Formula & Space group & Method & Result \\
\hline
copper nitrate (Cu(NO3)2) & P-1 & r2SCAN+rVV10 & vibrational entropy (100 K) 44.1 J/(mol K); vibrational entropy (200 K) 105.3 J/(mol K); vibrational entropy (298 K) 153.9 J/(mol K); vibrational entropy (600 K) 267.3 J/(mol K); vibrational entropy (1000 K) 367.2 J/(mol K) \\
Y6 Zn23 & Fm-3m & r²SCAN & vibrational entropy (50 K) 110 J/(mol K); vibrational entropy (100 K) 383 J/(mol K); vibrational entropy (200 K) 803 J/(mol K); vibrational entropy (298 K) 1076 J/(mol K); vibrational entropy (600 K) 1569 J/(mol K); vibrational entropy (1000 K) 1937 J/(mol K) \\
Mn7 Pd9 & I4/mmm & r²SCAN & vibrational entropy (50 K) 45 J/(mol K); vibrational entropy (100 K) 178 J/(mol K); vibrational entropy (200 K) 397 J/(mol K); vibrational entropy (298 K) 546 J/(mol K); vibrational entropy (600 K) 816 J/(mol K); vibrational entropy (1000 K) 1019 J/(mol K) \\
Sr2Bi2O2S3 & C2/m & r²SCAN & vibrational entropy (50 K) 42.3 J/(mol K); vibrational entropy (100 K) 115.2 J/(mol K); vibrational entropy (200 K) 227.7 J/(mol K); vibrational entropy (298 K) 306.0 J/(mol K); vibrational entropy (600 K) 454.5 J/(mol K); vibrational entropy (1000 K) 567.9 J/(mol K) \\
Ta3 W1 & Immm & r²SCAN & vibrational entropy (50 K) 13.6 J/(mol K); vibrational entropy (100 K) 50.8 J/(mol K); vibrational entropy (200 K) 108.8 J/(mol K); vibrational entropy (298 K) 146.4 J/(mol K); vibrational entropy (600 K) 214.8 J/(mol K); vibrational entropy (1000 K) 265.6 J/(mol K) \\
Ba1 Ca1 Ge1 & Pnma & r²SCAN & vibrational entropy (50 K) 22.2 J/(mol K); vibrational entropy (100 K) 55.8 J/(mol K); vibrational entropy (200 K) 101.4 J/(mol K); vibrational entropy (298 K) 130.2 J/(mol K); vibrational entropy (600 K) 181.5 J/(mol K); vibrational entropy (1000 K) 219.6 J/(mol K) \\
MnGa2SeS3 & P1 & r²SCAN & vibrational entropy (50 K) 23.8 J/(mol K); vibrational entropy (100 K) 70.7 J/(mol K); vibrational entropy (200 K) 153.3 J/(mol K); vibrational entropy (298 K) 213.5 J/(mol K); vibrational entropy (600 K) 329.7 J/(mol K); vibrational entropy (1000 K) 417.2 J/(mol K) \\
F3 Ir2 O2 & C2/c & r²SCAN & vibrational entropy (50 K) 7.7 J/(mol K); vibrational entropy (100 K) 32.2 J/(mol K); vibrational entropy (200 K) 87.5 J/(mol K); vibrational entropy (298 K) 135.1 J/(mol K); vibrational entropy (600 K) 239.4 J/(mol K); vibrational entropy (1000 K) 324.1 J/(mol K) \\
Ge1 Ir1 V1 & F-43m & r²SCAN & vibrational entropy (50 K) 6.0 J/(mol K); vibrational entropy (100 K) 24.0 J/(mol K); vibrational entropy (200 K) 60.0 J/(mol K); vibrational entropy (298 K) 86.1 J/(mol K); vibrational entropy (600 K) 136.2 J/(mol K); vibrational entropy (1000 K) 174.0 J/(mol K) \\
K1 Na1 Nb1 O5 Sm1 & P4/nmm & r²SCAN & vibrational entropy (50 K) 18.9 J/(mol K); vibrational entropy (100 K) 62.1 J/(mol K); vibrational entropy (200 K) 145.8 J/(mol K); vibrational entropy (298 K) 212.4 J/(mol K); vibrational entropy (600 K) 350.1 J/(mol K); vibrational entropy (1000 K) 460.8 J/(mol K) \\
B2 Na2 S5 & Pnma & r²SCAN & vibrational entropy (50 K) 36.9 J/(mol K); vibrational entropy (100 K) 96.3 J/(mol K); vibrational entropy (200 K) 188.1 J/(mol K); vibrational entropy (298 K) 255.6 J/(mol K); vibrational entropy (600 K) 392.4 J/(mol K); vibrational entropy (1000 K) 502.2 J/(mol K) \\
B2 Ni1 O6 Si1 & R-3 & r2SCAN+U & vibrational entropy (50 K) 2 J/(mol K); vibrational entropy (100 K) 13 J/(mol K); vibrational entropy (200 K) 55 J/(mol K); vibrational entropy (298 K) 101 J/(mol K); vibrational entropy (600 K) 223 J/(mol K); vibrational entropy (1000 K) 335 J/(mol K) \\
O1 S1 Y1 & Cmce & r²SCAN & vibrational entropy (50 K) 4.2 J/(mol K); vibrational entropy (100 K) 17.7 J/(mol K); vibrational entropy (200 K) 46.8 J/(mol K); vibrational entropy (298 K) 70.2 J/(mol K); vibrational entropy (600 K) 117.9 J/(mol K); vibrational entropy (1000 K) 155.1 J/(mol K) \\
sodium iron trifluoride (NaFeF3) & Pnma & r2SCAN+U & vibrational entropy (50 K) 10.0 J/(mol K); vibrational entropy (100 K) 37.5 J/(mol K); vibrational entropy (200 K) 92.0 J/(mol K); vibrational entropy (298 K) 133.5 J/(mol K); vibrational entropy (600 K) 215.0 J/(mol K); vibrational entropy (1000 K) 277.5 J/(mol K) \\
Ba7 Br2 Cl12 & P-6 & r2SCAN+rVV10 & vibrational entropy (50 K) 151 J/(mol K); vibrational entropy (100 K) 374 J/(mol K); vibrational entropy (200 K) 687 J/(mol K); vibrational entropy (298 K) 884 J/(mol K); vibrational entropy (600 K) 1243 J/(mol K); vibrational entropy (1000 K) 1510 J/(mol K) \\
LiAgGa2Te4 & I-4 & r2SCAN+rVV10 & vibrational entropy (50 K) 64.0 J/(mol K); vibrational entropy (100 K) 141.6 J/(mol K); vibrational entropy (200 K) 253.6 J/(mol K); vibrational entropy (298 K) 327.2 J/(mol K); vibrational entropy (600 K) 462.4 J/(mol K); vibrational entropy (1000 K) 564.0 J/(mol K) \\
K5CuPoO2 & P4/mmm & r2SCAN+rVV10 & vibrational entropy (50 K) 53.1 J/(mol K); vibrational entropy (100 K) 140.4 J/(mol K); vibrational entropy (200 K) 262.8 J/(mol K); vibrational entropy (298 K) 343.8 J/(mol K); vibrational entropy (600 K) 494.1 J/(mol K); vibrational entropy (1000 K) 607.5 J/(mol K) \\
Mo3 V1 & Fm-3m & r²SCAN & vibrational entropy (50 K) 4.0 J/(mol K); vibrational entropy (100 K) 24.0 J/(mol K); vibrational entropy (200 K) 70.4 J/(mol K); vibrational entropy (298 K) 105.2 J/(mol K); vibrational entropy (600 K) 171.6 J/(mol K); vibrational entropy (1000 K) 222.0 J/(mol K) \\
silicon oxide phosphate (Si5O(PO4)6) & R-3 & r²SCAN & vibrational entropy (50 K) 14 J/(mol K); vibrational entropy (100 K) 76 J/(mol K); vibrational entropy (200 K) 248 J/(mol K); vibrational entropy (298 K) 425 J/(mol K); vibrational entropy (600 K) 868 J/(mol K); vibrational entropy (1000 K) 1274 J/(mol K) \\
RbCdAuS2 & Pcca & r2SCAN+rVV10 & vibrational entropy (50 K) 50.5 J/(mol K); vibrational entropy (100 K) 102.0 J/(mol K); vibrational entropy (200 K) 171.5 J/(mol K); vibrational entropy (298 K) 217.5 J/(mol K); vibrational entropy (600 K) 302.0 J/(mol K); vibrational entropy (1000 K) 365.0 J/(mol K) \\
Bi2 O9 Si3 & P6$_{3}$/m & r²SCAN & vibrational entropy (50 K) 27 J/(mol K); vibrational entropy (100 K) 78 J/(mol K); vibrational entropy (200 K) 179 J/(mol K); vibrational entropy (298 K) 263 J/(mol K); vibrational entropy (600 K) 455 J/(mol K); vibrational entropy (1000 K) 619 J/(mol K) \\
Si2 Te1 & Cmcm & r2SCAN+rVV10 & vibrational entropy (50 K) 14.1 J/(mol K); vibrational entropy (100 K) 33.3 J/(mol K); vibrational entropy (200 K) 64.8 J/(mol K); vibrational entropy (298 K) 88.8 J/(mol K); vibrational entropy (600 K) 136.8 J/(mol K); vibrational entropy (1000 K) 174.0 J/(mol K) \\
Au3 Bi4 Pr3 & I-43d & r2SCAN+rVV10 & vibrational entropy (50 K) 95 J/(mol K); vibrational entropy (100 K) 224 J/(mol K); vibrational entropy (200 K) 384 J/(mol K); vibrational entropy (298 K) 481 J/(mol K); vibrational entropy (600 K) 654 J/(mol K); vibrational entropy (1000 K) 781 J/(mol K) \\
Pd1 Rb2 Te2 & Immm & r2SCAN+rVV10 & vibrational entropy (50 K) 51.0 J/(mol K); vibrational entropy (100 K) 114.0 J/(mol K); vibrational entropy (200 K) 192.5 J/(mol K); vibrational entropy (298 K) 240.5 J/(mol K); vibrational entropy (600 K) 326.5 J/(mol K); vibrational entropy (1000 K) 390.0 J/(mol K) \\
cubic barium tin oxide (BaSnO3) & Pm-3m & r²SCAN & vibrational entropy (50 K) 8.5 J/(mol K); vibrational entropy (100 K) 33.0 J/(mol K); vibrational entropy (200 K) 82.0 J/(mol K); vibrational entropy (298 K) 120.0 J/(mol K); vibrational entropy (600 K) 198.5 J/(mol K); vibrational entropy (1000 K) 260.0 J/(mol K) \\
F4 Mg1 Ni1 & I4$_{1}$md & r2SCAN+U & vibrational entropy (50 K) 4.8 J/(mol K); vibrational entropy (100 K) 24.6 J/(mol K); vibrational entropy (200 K) 76.2 J/(mol K); vibrational entropy (298 K) 120.6 J/(mol K); vibrational entropy (600 K) 214.8 J/(mol K); vibrational entropy (1000 K) 288.6 J/(mol K) \\
SmSnF7 & P21/c & r²SCAN & vibrational entropy (50 K) 19.8 J/(mol K); vibrational entropy (100 K) 69.3 J/(mol K); vibrational entropy (200 K) 161.1 J/(mol K); vibrational entropy (298 K) 232.2 J/(mol K); vibrational entropy (600 K) 374.4 J/(mol K); vibrational entropy (1000 K) 486.0 J/(mol K) \\
Al3 Ru2 & I4/mmm & r²SCAN & vibrational entropy (50 K) 4.0 J/(mol K); vibrational entropy (100 K) 24.0 J/(mol K); vibrational entropy (200 K) 74.0 J/(mol K); vibrational entropy (298 K) 114.0 J/(mol K); vibrational entropy (600 K) 195.0 J/(mol K); vibrational entropy (1000 K) 257.0 J/(mol K) \\
Al1 Cr5 S8 & F-43m & r²SCAN & vibrational entropy (50 K) 15 J/(mol K); vibrational entropy (100 K) 74 J/(mol K); vibrational entropy (200 K) 216 J/(mol K); vibrational entropy (298 K) 330 J/(mol K); vibrational entropy (600 K) 557 J/(mol K); vibrational entropy (1000 K) 731 J/(mol K) \\
Ge2 Hf1 O6 & C2/c & r²SCAN & vibrational entropy (50 K) 15.3 J/(mol K); vibrational entropy (100 K) 49.5 J/(mol K); vibrational entropy (200 K) 117.9 J/(mol K); vibrational entropy (298 K) 176.4 J/(mol K); vibrational entropy (600 K) 305.1 J/(mol K); vibrational entropy (1000 K) 412.2 J/(mol K) \\
pyrochlore Er$_{2}$Mn$_{2}$O$_{7}$ & - & r2SCAN+U & vibrational entropy (50 K) 14 J/(mol K); vibrational entropy (100 K) 47 J/(mol K); vibrational entropy (200 K) 125 J/(mol K); vibrational entropy (298 K) 197 J/(mol K); vibrational entropy (600 K) 360 J/(mol K); vibrational entropy (1000 K) 493 J/(mol K) \\
HgZnO2 & Pna21 & r²SCAN & vibrational entropy (50 K) 21.2 J/(mol K); vibrational entropy (100 K) 49.2 J/(mol K); vibrational entropy (200 K) 91.6 J/(mol K); vibrational entropy (298 K) 122.8 J/(mol K); vibrational entropy (600 K) 185.2 J/(mol K); vibrational entropy (1000 K) 234.4 J/(mol K) \\